formula  space group  theory  result
MnCo2  #164  MEAM (force field)  volume of the conventional unit cell (Z = 1) 34.05 Å³; volume per atom 11.35 Å³
TaNb4Mo5  #123  r2SCAN  volume of the unit cell 166.5 Å³; number of formula units Z 1